Calculated properties

1. tetragonal ZnY2ScN [P4/mmm]: r2SCAN+D3(BJ)-ATM unit-cell volume 99.27 Å³, number of formula units Z 1